Q: What does r2SCAN give for NTiZr in C2/m, monoclinic?
A: The real part of the dielectric function at 633 nm is 3.0 and the Im(ε) at 633 nm is 18.